First-principles data

double perovskite NaBa<sub>2</sub>OsO<sub>6</sub>, (100)-oriented surface, outermost layer half a layer of Ba, subsurface O / r2SCAN / outer atoms move out from slab middle (Ba): -0.46 Å